{"formula": "Tl₂AsBi", "sg": "I-42d", "xc": "DFT-LDA", "volume of the unit cell [Å³]": 543.7, "number of atoms in the cell": 16}
{"formula": "Ca₂PtCuAl₄", "sg": "Amm2", "xc": "r2SCAN meta-GGA", "volume of the unit cell [Å³]": 312.1, "number of formula units Z": 2}